DFT results

crystal	space group	case	functional	result
BiRuS	P2_1/c	Mössbauer hyperfine parameters of 99Ru	r2SCAN	Ru isomer shift δ (vs. Ru metal) -0.54 mm/s; quadrupole coupling eQV_zz at the Ru site -0.48 mm/s; electric field gradient V_zz at Ru -6.22 ×10²¹ V/m²; η of the EFG at Ru 0.15
Cs2RuO2F4	C2/m	99Ru Mössbauer spectrum	r2SCAN	Ru isomer shift δ (vs. Ru metal) 0.12 mm/s; quadrupole coupling eQV_zz at the Ru site -0.99 mm/s; electric field gradient V_zz at Ru -12.8 ×10²¹ V/m²; η of the EFG at Ru 0.05
La2RuGe2	C2/m	Mössbauer hyperfine parameters of 99Ru	r2SCAN	Ru isomer shift δ (vs. Ru metal) -0.43 mm/s; quadrupole coupling eQV_zz at the Ru site -0.26 mm/s; electric field gradient V_zz at Ru -3.31 ×10²¹ V/m²; η of the EFG at Ru 0.31
ScRuSi2	Pnma	Mössbauer hyperfine parameters of 99Ru	r2SCAN	Ru isomer shift δ (vs. Ru metal) -0.29 mm/s; quadrupole coupling eQV_zz at the Ru site -0.31 mm/s; electric field gradient V_zz at Ru -4.03 ×10²¹ V/m²; η of the EFG at Ru 0.10
MgRuBi	I4/mmm	Mössbauer hyperfine parameters of 99Ru	r2SCAN	Ru isomer shift δ (vs. Ru metal) -0.61 mm/s; quadrupole coupling eQV_zz at the Ru site -0.39 mm/s; electric field gradient V_zz at Ru -5.07 ×10²¹ V/m²; η of the EFG at Ru 0.42
CuRuF5	Imm2	99Ru Mössbauer spectrum	r2SCAN	Ru isomer shift δ (vs. Ru metal) -0.63 mm/s; quadrupole coupling eQV_zz at the Ru site -0.87 mm/s; electric field gradient V_zz at Ru -11.3 ×10²¹ V/m²; η of the EFG at Ru 0.54
Ca2RuIr3Ge4	P-4m2	99Ru Mössbauer spectrum	r2SCAN	Ru isomer shift δ (vs. Ru metal) -0.49 mm/s; quadrupole coupling eQV_zz at the Ru site 0.43 mm/s; electric field gradient V_zz at Ru 5.52 ×10²¹ V/m²; η of the EFG at Ru 0.00
ScZr2Ru	Imm2	Mössbauer hyperfine parameters of 99Ru	r2SCAN	Ru isomer shift δ (vs. Ru metal) 0.07 mm/s; quadrupole coupling eQV_zz at the Ru site -0.48 mm/s; electric field gradient V_zz at Ru -6.19 ×10²¹ V/m²; η of the EFG at Ru 0.62
Ru2AlAs	P4/mmm	Mössbauer hyperfine parameters of 99Ru	r2SCAN	Ru isomer shift δ (vs. Ru metal) -0.57 mm/s; quadrupole coupling eQV_zz at the Ru site -0.42 mm/s; electric field gradient V_zz at Ru -5.38 ×10²¹ V/m²; η of the EFG at Ru 0.33
ScRuSn	Cmcm	Mössbauer hyperfine parameters of 99Ru	r2SCAN	Ru isomer shift δ (vs. Ru metal) -0.46 mm/s; quadrupole coupling eQV_zz at the Ru site 0.18 mm/s; electric field gradient V_zz at Ru 2.37 ×10²¹ V/m²; η of the EFG at Ru 0.23
Y3Ru	Pnma	Mössbauer hyperfine parameters of 99Ru	r2SCAN	Ru isomer shift δ (vs. Ru metal) 0.25 mm/s; quadrupole coupling eQV_zz at the Ru site 0.47 mm/s; electric field gradient V_zz at Ru 6.02 ×10²¹ V/m²; η of the EFG at Ru 0.21
BaLa2Ru	R3m	99Ru Mössbauer spectrum	r2SCAN	Ru isomer shift δ (vs. Ru metal) 0.35 mm/s
HfRu2RhB	P4/mmm	Mössbauer hyperfine parameters of 99Ru	r2SCAN	Ru isomer shift δ (vs. Ru metal) -0.24 mm/s; quadrupole coupling eQV_zz at the Ru site 0.48 mm/s; electric field gradient V_zz at Ru 6.26 ×10²¹ V/m²; η of the EFG at Ru 0.99
Sc5Ru	C2/m	Mössbauer hyperfine parameters of 99Ru	r2SCAN	Ru isomer shift δ (vs. Ru metal) 0.05 mm/s; quadrupole coupling eQV_zz at the Ru site 0.44 mm/s; electric field gradient V_zz at Ru 5.69 ×10²¹ V/m²; η of the EFG at Ru 0.72
Nb2RuPd	P4/mmm	99Ru Mössbauer spectrum	r2SCAN	Ru isomer shift δ (vs. Ru metal) 0.02 mm/s; quadrupole coupling eQV_zz at the Ru site 0.17 mm/s; electric field gradient V_zz at Ru 2.18 ×10²¹ V/m²; η of the EFG at Ru 0.00
Sc6RuCu5	Cmmm	Mössbauer hyperfine parameters of 99Ru	r2SCAN	Ru isomer shift δ (vs. Ru metal) 0.13 mm/s; quadrupole coupling eQV_zz at the Ru site 0.13 mm/s; electric field gradient V_zz at Ru 1.67 ×10²¹ V/m²; η of the EFG at Ru 0.19